First-principles data

crystal; space group; case; functional; remark; result; observed
La2Y2Pt2O; I4/mmm; -; GGA-PBEsol; -; "min. optical phonon freq. at Γ (imag. as negative) 51.93 cm⁻¹; phonon resistivity ρph perpendicular to c at T = 300 K 42.23 uOhm cm; phonon-induced electrical resistivity in the c direction at 300 K 80.28 uOhm cm; total EPC strength λ 0.502; electron MFP at 300 K 4.164 nm"; -
CaZn2SO6; R-3; -; GGA-PBEsol; -; "min. optical phonon freq. at Γ (imag. as negative) 120.1 cm⁻¹; average high-frequency dielectric constant 3.735; n_avg (long-wavelength limit, mean over directions) 1.933; optical anisotropy Δn (ne − no) -0.173"; -
CaTiO3; R3c; -; r²SCAN; -; "min. optical phonon freq. at Γ (imag. as negative) 106.5 cm⁻¹; average high-frequency dielectric constant 5.226; n_avg (long-wavelength limit, mean over directions) 2.286; optical anisotropy Δn (ne − no) -0.088"; "CaTiO3 (Pnma): electronic permittivity 6 (from n squared); CaTiO3 (perovskite, Pnma): refractive index 2.34 (natural mineral), size of the birefringence 0.017 (at 589 nm)"
L12 Au3Ni; Pm-3m; -; GGA-PBEsol; -; "min. optical phonon freq. at Γ (imag. as negative) 91.45 cm⁻¹; total EPC strength λ 0.125; electron MFP at 300 K 23.24 nm"; -
Na2ZrO3; C2/c; constrained to the Na2TiO3 lattice; GGA-PBEsol; -; "min. optical phonon freq. at Γ (imag. as negative) 129.6 cm⁻¹; average high-frequency dielectric constant 3.160; n_avg (long-wavelength limit, mean over directions) 1.778"; unstrained Na2ZrO3 (C2/c): refractive index 1.72 (at 589 nm, least principal value)
YAu; Cmcm; constrained to the YPd lattice; GGA-PBEsol; -; min. optical phonon freq. at Γ (imag. as negative) 77.05 cm⁻¹; -
Mg2HgZnS4; P3m1; -; r2SCAN+D3(BJ); -; "min. optical phonon freq. at Γ (imag. as negative) 27.10 cm⁻¹; average high-frequency dielectric constant 5.047; n_avg (long-wavelength limit, mean over directions) 2.247"; -
Mg6S5Se; P-3m1; -; r²SCAN; -; min. optical phonon freq. at Γ (imag. as negative) 70.14 cm⁻¹; -
CdPbGeO4; Pmc21; +1.6% equibiaxial strain in (100); MACE-MPA-0 (machine-learned potential); -; min. optical phonon freq. at Γ (imag. as negative) -26.44 cm⁻¹; -
InAlN2; P3m1; uniaxial strain ∥ [0001]: +1%; GGA-PBEsol; -; "min. optical phonon freq. at Γ (imag. as negative) 142.1 cm⁻¹; directionally averaged lattice thermal conductivity κL at 300 K 86.55 W/(m K); phonon thermal conductivity perpendicular to the c-axis at 300 K 93.95 W/(m K); c-axis lattice thermal conductivity at 300 K 71.76 W/(m K); average κL at 300 K (isotopically pure) 87.40 W/(m K)"; -
Ga3N2P; I-4m2; -; HSE; -; min. optical phonon freq. at Γ (imag. as negative) 121.1 cm⁻¹; -
Zr3MoIr2; Cmmm; -; PET-MAD-S 1.6 (machine-learned potential); -; min. optical phonon freq. at Γ (imag. as negative) 84.11 cm⁻¹; -
chalcopyrite MgGeP2; -; shear strain of +1.5% between the [100] and [001] directions; GGA-PBEsol; -; min. optical phonon freq. at Γ (imag. as negative) 99.18 cm⁻¹; -
anti-ReO3 Cu3N; -; +0.8% equibiaxial strain in (110); MACE-MPA-0 (machine-learned potential); -; min. optical phonon freq. at Γ (imag. as negative) 86.56 cm⁻¹; -
wurtzite ZnS; -; +3% equibiaxial strain in (11-20); Stillinger-Weber (force field); -; min. optical phonon freq. at Γ (imag. as negative) 89.61 cm⁻¹; -
Ga3AlP4; Cm; -; GGA-PBEsol; -; min. optical phonon freq. at Γ (imag. as negative) 70.52 cm⁻¹; -
ZrIr2Pd; P4/mmm; constrained to the ZrIr2Ni lattice; HSE12s; -; min. optical phonon freq. at Γ (imag. as negative) 149.9 cm⁻¹; -
ZrRh6Al; P4/mmm; -; SevenNet-0 (machine-learned potential); -; min. optical phonon freq. at Γ (imag. as negative) 71.13 cm⁻¹; -
HgCd3Se4; P-43m; -; PET-OMat-S (machine-learned potential); -; min. optical phonon freq. at Γ (imag. as negative) 29.03 cm⁻¹; -
BaNiO2; Cmcm; -; r²SCAN; -; min. optical phonon freq. at Γ (imag. as negative) 37.40 cm⁻¹; -
BeZn2PbTe4; P-42m; -; GGA-PBEsol; -; min. optical phonon freq. at Γ (imag. as negative) 31.31 cm⁻¹; -
1T-NbSe2; P-3m1; uniaxial strain ∥ [1-100]: +1.5%; HSE06+D3(BJ); -; min. optical phonon freq. at Γ (imag. as negative) 158.7 cm⁻¹; -
Rb2ZnGeS4; I-42m; -; PET-OMAD-S (machine-learned potential); -; min. optical phonon freq. at Γ (imag. as negative) 55.82 cm⁻¹; -
Hg3Zn2Te5; I-4m2; -; BEEF-vdW; doubtful: the result may have an error that comes from the set-up or the analysis; min. optical phonon freq. at Γ (imag. as negative) -62.99 cm⁻¹; -